| Compound | Space group | Case | measured | Theory | Remark | Result |
|---|---|---|---|---|---|---|
| Rb2MoBr2F4 | I4/mmm | - | - | r2SCAN+U+rVV10 | - | energy above hull 0.0 meV/atom; density 3.66 g/cm³ |
| Ta3AsP6O24 | R3 | - | - | r²SCAN | - | field gradient Vzz (As) -2.18 ×10²¹ V/m²; field gradient's asymmetry (As) 0.00; quadrupole coupling size (As) 16.4 MHz; highest NQR line (As) 8.21 MHz |
| MnCu3Te2Se2 | Cmm2 | - | - | PBEsol | - | lowest optical phonon at the zone centre (negative if imaginary) 57.48 cm⁻¹ |
| YICl2 | C2/m, monoclinic | - | - | r2SCAN+rVV10 | - | hole mass (at 3° from the normal to the ab plane) 3.4 m_e; hole mass (at 3° from a) 15 m_e; hole mass (along b) 26 m_e |
| V3Se2 | I4/mmm, tetragonal | - | - | HSE06 | - | density of states within about 0.2 eV of the Fermi level 0.394 states/eV per atom |
| BaY2O4 | Pnma | at 300 K | thermal conductivity 3.1 W/(m K) (orthorhombic, 298 K) | r²SCAN | - | lattice thermal conductivity (a) 4.0 W/(m K); lattice thermal conductivity (b) 8.6 W/(m K); lattice thermal conductivity (c) 3.3 W/(m K) |
| HfZrS2Te2 | P-3m1 | - | - | r2SCAN+rVV10 | - | lattice constant a 3.794 Å; lattice constant c 12.73 Å; density 6.166 g/cm³; mean distance to the nearest neighbour 2.724 Å; shortest distance from Hf to its first shell of neighbours 2.852 Å; longest distance from Hf to its first shell of neighbours 2.852 Å |
| ScAsS3 | Pnma, orthorhombic | As self-interstitial (As_i), in the growth that favours it most | - | r2SCAN+rVV10 with HSE06 band edges | further charges may be stable | formation energy with Fermi level in mid gap 0.69 eV |